HSE06 run on Zn2PN3 [#36] finished: longest distance from N to its first shell of neighbours = 1.713 Å